Computed values

C3ClN in P2_1/m, at 1.5 GPa
functional: HSE06+D3
lattice constant a: 4.827 Å
lattice constant b: 5.845 Å
lattice constant c: 5.906 Å
density: 1.721 g/cm³
mean distance to the nearest neighbour: 1.265 Å
shortest distance from C to its first shell of neighbours: 1.159 Å

Ca6Mg2CN in P4/mmm, at 2 GPa
functional: r2SCAN meta-GGA
change in volume: -4.333 %

Au4Bi in Imma
functional: r2SCAN meta-GGA
absorption of a small sphere in water (400 to 700 nm): 14 μm²/μm³
absorption of a small sphere in water (700 to 1350 nm): 3.9 μm²/μm³

BaSrMn2O6 in P6_3/mmc, 600 K
functional: r²SCAN+U
frequency below which heat is carried (50%): 93 cm-1
frequency below which heat is carried (90%): 387 cm-1

ZrVSi on a β-Ga2O3(100) substrate
functional: r²SCAN with HSE06 band edges
remark: this method failed its lab check
electron barrier: 0.29 eV
hole barrier: 3.89 eV

Ba3P2O2S6 in P-3m1
functional: r²SCAN+rVV10
energy above hull: 42 meV/atom
cohesive energy: 4.82 eV/atom
density: 3.69 g/cm³

LiZnGe2N4 in I-4
functional: r²SCAN+rVV10
formation energy: -0.25 eV/atom

silver diphosphide in P2_1/c, mobile holes (h⁺)
functional: r²SCAN with spin–orbit coupling
remark: The undoped crystal's own electrons and holes change the coefficient by 10 μV/K or more up to 10¹⁸ per cm³ at 900 K, and the second set's often at heavier doping and lower temperature too. Those values hang on the gap, and on giving electrons and holes the same relaxation time. r2SCAN usually makes a gap too narrow. HSE06 gives these bands a gap of 1.23 eV
Seebeck coefficient at 300 K (doping 1e+18 per cm³): 395 μV/K
Seebeck coefficient at 300 K (doping 1e+19 per cm³): 205 μV/K
Seebeck coefficient at 300 K (doping 1e+20 per cm³): 80 μV/K
Seebeck coefficient at 300 K (doping 1e+21 per cm³): 46 μV/K

Er4Sb3 in I-43d
functional: r²SCAN+rVV10
absorption of a small sphere in water (400 to 700 nm): 15 μm²/μm³
absorption of a small sphere in water (700 to 1350 nm): 9.2 μm²/μm³

Y12Cu6Sn in Im-3
functional: r2SCAN meta-GGA
wavelength (dip in reflectance): 650 nm
reflectance (dip in reflectance): 50 %

Nb6CuGa in Pm-3
functional: r2SCAN meta-GGA
remark: metallic, and in good metals electrons carry most of the heat
bulk over shear modulus: 2.85
longitudinal sound speed: 5.49 km/s
transverse sound speed: 2.69 km/s
mean sound speed: 3.02 km/s
Debye temperature: 350 K
minimum lattice thermal conductivity: 0.92 W/(m K)

Al3BP3As in Pmm2
functional: r2SCAN meta-GGA
remark: doubtful
mean electronic relative permittivity: 8.535
long-wavelength refractive index (mean over directions): 2.921